| Formula | Space group | Case | Theory | Remark | Result |
|---|---|---|---|---|---|
| CsZn2(BO3)Cl2 | R32 | electrons | r²SCAN + SOC | - | Seebeck coefficient at 300 K (doping 1e+18 per cm³) -402 μV/K; Seebeck coefficient at 300 K (doping 1e+19 per cm³) -211 μV/K; Seebeck coefficient at 300 K (doping 1e+20 per cm³) -68 μV/K |
| K2Ca(CO3)2 | R-3m | electrons | r²SCAN + SOC | - | Seebeck coefficient at 300 K (doping 1e+18 per cm³) -472 μV/K; Seebeck coefficient at 300 K (doping 1e+19 per cm³) -278 μV/K; Seebeck coefficient at 300 K (doping 1e+20 per cm³) -112 μV/K; Seebeck coefficient at 300 K (doping 1e+21 per cm³) -48 μV/K |
| Sr3TeSe2 | Immm | electrons | r²SCAN + SOC | - | Seebeck coefficient at 300 K (doping 1e+18 per cm³) -487 μV/K; Seebeck coefficient at 300 K (doping 1e+19 per cm³) -292 μV/K; Seebeck coefficient at 300 K (doping 1e+20 per cm³) -120 μV/K; Seebeck coefficient at 300 K (doping 1e+21 per cm³) -29 μV/K |
| Li(NH3)I | Cmc21 | holes | r²SCAN + SOC | - | Seebeck coefficient at 300 K (doping 1e+18 per cm³) 616 μV/K; Seebeck coefficient at 300 K (doping 1e+19 per cm³) 418 μV/K; Seebeck coefficient at 300 K (doping 1e+20 per cm³) 232 μV/K; Seebeck coefficient at 300 K (doping 1e+21 per cm³) 91 μV/K |
| LaBN₂ | P-1 | holes | HSE06 + SOC | - | Seebeck coefficient at 300 K (doping 1e+18 per cm³) 632 μV/K; Seebeck coefficient at 300 K (doping 1e+19 per cm³) 434 μV/K; Seebeck coefficient at 300 K (doping 1e+20 per cm³) 246 μV/K; Seebeck coefficient at 300 K (doping 1e+21 per cm³) 97 μV/K |
| ZnInGaO₄ (IGZO) | R3m | holes | HSE06 + SOC | - | Seebeck coefficient at 300 K (doping 1e+18 per cm³) 679 μV/K; Seebeck coefficient at 300 K (doping 1e+19 per cm³) 481 μV/K; Seebeck coefficient at 300 K (doping 1e+20 per cm³) 285 μV/K; Seebeck coefficient at 300 K (doping 1e+21 per cm³) 99 μV/K |
| SmNaS₂ | R-3m | holes | r²SCAN + SOC | - | Seebeck coefficient at 300 K (doping 1e+18 per cm³) 615 μV/K; Seebeck coefficient at 300 K (doping 1e+19 per cm³) 420 μV/K; Seebeck coefficient at 300 K (doping 1e+20 per cm³) 240 μV/K; Seebeck coefficient at 300 K (doping 1e+21 per cm³) 90 μV/K |
| InBiS₃ | Pnma | electrons | HSE06 + SOC | - | Seebeck coefficient at 300 K (doping 1e+18 per cm³) -426 μV/K; Seebeck coefficient at 300 K (doping 1e+19 per cm³) -234 μV/K; Seebeck coefficient at 300 K (doping 1e+20 per cm³) -84 μV/K; Seebeck coefficient at 300 K (doping 1e+21 per cm³) -18 μV/K |
| alpha-MgCl2 | R-3m | electrons | r²SCAN + SOC | - | Seebeck coefficient at 300 K (doping 1e+18 per cm³) -371 μV/K; Seebeck coefficient at 300 K (doping 1e+19 per cm³) -184 μV/K; Seebeck coefficient at 300 K (doping 1e+20 per cm³) -54 μV/K |
| Ca₂Ba₂P₂Se | I4/mmm | holes | r²SCAN + SOC | The undoped crystal's own electrons and holes change the coefficient by 10 μV/K or more up to 10¹⁸ per cm³ at 600 K and up to 10¹⁹ at 900 K, and the second set's often at heavier doping and lower temperature too. Those values, of which some even have their sign reversed, hang on the gap, and on giving electrons and holes the same relaxation time. r2SCAN usually makes a gap too narrow. HSE06 gives these bands a gap of 1.00 eV | Seebeck coefficient at 300 K (doping 1e+18 per cm³) 545 μV/K; Seebeck coefficient at 300 K (doping 1e+19 per cm³) 347 μV/K; Seebeck coefficient at 300 K (doping 1e+20 per cm³) 152 μV/K; Seebeck coefficient at 300 K (doping 1e+21 per cm³) 36 μV/K |
| Ta₂Mg₂O₇ | P-1 | electrons | r²SCAN + SOC | - | Seebeck coefficient at 300 K (doping 1e+18 per cm³) -615 μV/K; Seebeck coefficient at 300 K (doping 1e+19 per cm³) -418 μV/K; Seebeck coefficient at 300 K (doping 1e+20 per cm³) -235 μV/K; Seebeck coefficient at 300 K (doping 1e+21 per cm³) -106 μV/K |
| Bi₂O₃ (bismuth trioxide) | P2₁/c | holes | HSE06 + SOC | - | Seebeck coefficient at 300 K (doping 1e+18 per cm³) 618 μV/K; Seebeck coefficient at 300 K (doping 1e+19 per cm³) 420 μV/K; Seebeck coefficient at 300 K (doping 1e+20 per cm³) 228 μV/K; Seebeck coefficient at 300 K (doping 1e+21 per cm³) 62 μV/K |